DFT-r2SCAN predicts that Co₄FeGe₃ [P4/mmm, tetragonal] has a unit cell volume (Z = 1) of 95.92 Å³.